{"compound": "Rh8Al", "space_group": "I4/mmm", "method": "r²SCAN", "unscreened Drude plasma energy [eV]": 4.66, "minimum unscreened ħω_p over polarizations [eV]": 4.51, "energy of the lowest-lying plasmon [eV]": 22.66, "plasmonic figure of merit −ε′/ε″ at 633 nm": 0.87, "absorptance averaged over the solar spectrum in the opaque limit [%]": 21, "luminous transmittance T_lum for a 10 nm thin film [%]": 13}
{"compound": "HgF2(110) covered by Cu2SnS3(010)", "method": "r2SCAN+rVV10", "work of separation [J m⁻²]": 1.57, "shortest interfacial contact distance [Å]": 2.00}
{"compound": "KCeTe4", "space_group": "P4/nbm", "method": "r2SCAN+rVV10", "3p orbital population per K atom (occupied states)": 6.0, "band center ε_3p − E_VBM of occupied K states [eV]": -14.32, "5d orbital population per Ce atom (occupied states)": 2.0, "4f orbital population per Ce atom (occupied states)": 1.2, "band center ε_4f − E_VBM of occupied Ce states [eV]": -0.34, "5s orbital population per Te atom (occupied states)": 1.8}
{"compound": "RhSn(20-21) surface", "space_group": "P-62m", "method": "PBEsol", "vacuum work function [eV]": 4.61}
{"compound": "ZrGeTe", "space_group": "P4/nmm", "method": "r²SCAN", "ħω_ph at 50% of cumulative ρ(77 K) [meV]": 18}
{"compound": "Na3(BH4)2", "space_group": "R-3m", "method": "r²SCAN", "bulk modulus B [GPa]": 14}
{"compound": "Rh2ZrAl", "space_group": "I4/mmm", "method": "r²SCAN", "unscreened Drude plasma energy [eV]": 4.62, "minimum unscreened ħω_p over polarizations [eV]": 1.83, "energy of the lowest-lying plasmon [eV]": 16.34, "absorptance averaged over the solar spectrum in the opaque limit [%]": 46, "luminous transmittance T_lum for a 10 nm thin film [%]": 27, "spectral width of the indefinite-permittivity range [eV]": 0.65}
{"compound": "C8H7Br3N2O3", "space_group": "P-1", "method": "r2SCAN+rVV10 shifted to the HSE06 gap", "energy at which direct absorption first reaches 1 per micrometre [eV]": 4.15, "calculated absorption onset energy minus bandgap [eV]": 0.05, "energy at which direct absorption first reaches 10 per micrometre [eV]": 4.42, "α at 589 nm (direct transitions only) [per μm]": 0.00, "theoretical maximum power conversion efficiency of a 0.5 μm thick solar cell from direct absorption [%]": 0.0}
{"compound": "Ba4CaCu2O6(CO3)", "space_group": "Amm2", "method": "r²SCAN", "C44 [GPa]": 36.5, "C55 [GPa]": 29.7, "C66 [GPa]": 14.1}
{"compound": "FeSc2AlO6", "space_group": "R3", "system": "ion: Cu, by: interstitial, directions: 1", "method": "a learned potential (on structures that it relaxed and DFT didn't)", "ML-potential diffusion barrier for interstitial copper along the most favourable path [eV]": 1.14}
{"compound": "AgPdO2", "space_group": "P2/m", "method": "HSE06+SOC", "Seebeck coefficient S of the undoped material in its most conductive direction at 600 K [μV/K]": -600, "Seebeck coefficient S of the undoped material in its most conductive direction at 900 K [μV/K]": -451, "S (undoped, second-best conducting axis, 600 K) [μV/K]": -551, "S (undoped, second-best conducting axis, 900 K) [μV/K]": -455, "intrinsic Seebeck coefficient along the least conductive principal axis at 600 K [μV/K]": 293, "intrinsic Seebeck coefficient along the least conductive principal axis at 900 K [μV/K]": 132}
{"compound": "Ba3Sc2O5S", "space_group": "P4/mmm", "system": "holes", "method": "r2SCAN+SOC", "maximum power factor divided by relaxation time at 300 K [×10¹⁰ W/(m K² s)]": 8.0, "maximum power factor divided by relaxation time at 600 K [×10¹⁰ W/(m K² s)]": 21, "maximum power factor divided by relaxation time at 900 K [×10¹⁰ W/(m K² s)]": 30}
{"compound": "ZrMnGe", "space_group": "I4/mmm", "method": "PBEsol", "volume per atom [Å^3/atom]": 15.9}
{"compound": "Zr2Ni3As3", "space_group": "Pnma", "method": "r²SCAN", "DOS at the Fermi level [per eV per atom]": 0.51}
{"compound": "CsAg2MoBr8", "space_group": "P-1", "method": "r2SCAN+U+rVV10", "ΔH_f [eV atom⁻¹]": -0.77}
{"compound": "P63/mcm Zr5Si3(0001) on P42/nmc Zn3P2(101)", "method": "r2SCAN+rVV10", "shortest interfacial contact distance [Å]": 2.43, "potential step due to the interface dipole [eV]": -0.784}